## Sn3Ce in Pm-3m
PBE0 results
total magnetic moment: 0.03 μB per formula unit

## Co6Mn2C in Fm-3m
DFT (r2SCAN) results
net moment per formula unit: 14.12 μB